First-principles data

compound & space group & system & method & calculated largest spacing between adjacent energy levels near the Fermi level [eV] & calculated E$_{gap}$ (HOMO-LUMO) [eV] \\
\hline
Ca$_{4}$SrS$_{5}$ & R-3m, #166 & Cl substitutional on S (Cl$_\text{S}$) (site 2 of 3), on 1 of 15 sublattice sites & DFT-PBEsol & 2.242 & 0.000 \\
HfSnO4 & Cmmm & neutral Hf-on-Sn antisite, 24-atom cell & HSE06@PBE & 4.375 & 4.375 \\